CaTeO4 [Pbcn] by hybrid DFT (HSE06) => calculated min. direct gap 4.35 eV
F6 In2 Si1 [Fm-3m, cubic] by hybrid DFT (HSE06) => calculated min. direct gap 4.69 eV, calculated E_g^SOC 4.66 eV